Computed values

Q: What does DFT-r2SCAN give for CeIrIn in P-62m?
A: The magnetic moment per atom is 0.0 μB/atom.